DFT results

| Crystal | Space group | Theory | Remark | Result |
|---|---|---|---|---|
| Y₂BiO₂ | I4/mmm | DFT-r2SCAN | - | unit cell volume 201.9 Å³; number of atoms in the cell 10 |
| CSi3 | P-3m1 | PET-OMAD-S (machine-learned potential) | - | unit cell volume (Z = 2) 116.2 Å³ |
| InBiS₂ | R3̄m | DFT-PBEsol | - | unit cell volume (hexagonal axes) 301.1 Å³; number of atoms in the cell 12 |
| Er₄Pd₇Ga₆ | Im3̄m | DFT-r2SCAN | - | unit cell volume 602.5 Å³; number of atoms in the cell 34 |
| Zr₄SnC₂Se | P6̄m2 | DFT-HSE06 | - | unit cell volume 136.5 Å³; number of formula units Z 1 |
| ScRh₃ | Pm3̄m | revPBE | - | unit cell volume 61.52 Å³; number of formula units Z 1; volume per atom 15.38 Å³ |
| Ca₃AgMg₂ | P4/mmm | DFT-r2SCAN | - | unit cell volume 174.4 Å³; number of formula units Z 1; volume per atom 29.07 Å³ |
| NaTaN₂ | Cm | DFT-r2SCAN | - | unit cell volume 95.36 Å³; number of formula units Z 2 |
| Al₂B₂N₃P | P6̄m2 | rev-vdW-DF2 | - | unit cell volume (8 atoms) 101.9 Å³ |
| TiVO3 | R3c | DFT-r2SCAN | - | unit cell volume (hexagonal axes) 308.2 Å³; number of formula units Z 6 |
| half-Heusler LuPtBi | - | optB88-vdW | - | unit cell volume (Z = 4) 296.5 Å³ |
| Li₂TlGaTe₄ | I4̄ | r2SCAN+D3(BJ) | - | unit cell volume (Z = 2) 503.0 Å³; volume per atom 31.44 Å³ |
| Li₂SnO₃ | Cmmm | DFT-PBEsol | - | unit cell volume (Z = 2) 124.9 Å³ |
| Pb₂HfTiO₆ | P4mm | PBE+U | - | unit cell volume 139.3 Å³; number of formula units Z 1 |
| HfCl2 | Fm-3m | MACE-MPA-0 (machine-learned potential) | - | unit cell volume 241.7 Å³; number of formula units Z 4 |
| cubic Laves phase CePt₂ | - | PET-OMat (a learned potential that was trained on PBE), at its own relaxed structure and not DFT's | - | unit cell volume (Z = 8) 467.5 Å³ |
| Cs₂CaZnBr₆ | Fm3̄m | PET-OMat-S+D3(BJ) (machine-learned potential) | - | unit cell volume (Z = 4) 1319 Å³ |
| NaKInGaF₆ | F4̄3m | DFT-r2SCAN | - | unit cell volume 573.7 Å³; number of formula units Z 4 |
| anti-ThCr2Si2-type Gd₂BiO₂ | - | MACE-MPA-0 (machine-learned potential) | - | unit cell volume (10 atoms) 211.7 Å³; volume per atom 21.17 Å³ |
| β-MnB | - | DFT (LDA) | - | unit cell volume (Z = 4) 62.97 Å³ |
| K₂ZnCdSTe₂ | Cm | PET-OMAD-S (machine-learned potential) | - | unit cell volume (14 atoms) 431.4 Å³ |
| Gd3Ga | Pm-3m | DFT-r2SCAN | - | unit cell volume (4 atoms) 107.7 Å³ |
| ZnO | F4̄3m | vdW-DF2 | - | unit cell volume (8 atoms) 104.4 Å³ |
| rock-salt SnSb | Fm-3m | r2SCAN+rVV10 | - | unit cell volume 228.5 Å³; number of formula units Z 4 |
| ScNi₂Ge | Pnma | DFT-r2SCAN | - | unit cell volume (Z = 4) 227.7 Å³; volume per atom 14.23 Å³ |
| Ba₂CoAgN | P4/mmm | AM05 | - | unit cell volume (Z = 1) 114.8 Å³; volume per atom 22.96 Å³ |
| FeMoN₂ | P6₃/mmc | DFT-r2SCAN | - | unit cell volume 77.68 Å³; number of formula units Z 2; volume per atom 9.710 Å³ |
| Co2Pt2NiAl5 | Amm2 | SevenNet-0 (machine-learned potential) | doubtful: it relaxed to a cell whose proportions differ from the given one's by over 8% | unit cell volume 260.9 Å³; number of formula units Z 2 |
| CaRuRhP₂ | I4̄m2 | SevenNet-l3i5 (machine-learned potential) | - | unit cell volume 162.0 Å³; number of formula units Z 2; volume per atom 16.20 Å³ |
| InGaS₃ | Cmc2₁ | DFT (LDA) | - | unit cell volume 427.2 Å³; number of atoms in the cell 20; volume per atom 21.36 Å³ |
| LuCoNi₃P₂ | Pmn2₁ | DFT-PBEsol | - | unit cell volume (14 atoms) 169.7 Å³; volume per atom 12.12 Å³ |
| purple plague (AuAl₂) | Fm3̄m | DFT-r2SCAN | - | unit cell volume 217.1 Å³; number of atoms in the cell 12 |